We ran DFT (PBE) on NaTaO2S [P4/mmm] and found that its unit cell volume (Z = 1) is 77.89 Å³.
When InGaAl2As2Sb2 [Pm] is calculated with DFT (PBE), the unit cell volume is 226.9 Å³ and the number of formula units Z is 1.